DFT results

Within r2SCAN, GdCo₃P₂ [Pmmn] is found to have a Gd 5d PDOS per atom integrated over occupied states of 2.5, a barycentre of the filled part of the Gd 5d band referenced to the Fermi energy of -3.42 eV, a Gd 4f PDOS per atom integrated over occupied states of 7.1, a barycentre of the filled part of the Gd 4f band referenced to the Fermi energy of -4.60 eV, a Co 3d PDOS per atom integrated over occupied states of 7.9 and a barycentre of the filled part of the Co 3d band referenced to the Fermi energy of -2.10 eV. HfIn [P4/mmm] was studied in r2SCAN, where its bulk modulus B equals 107 GPa.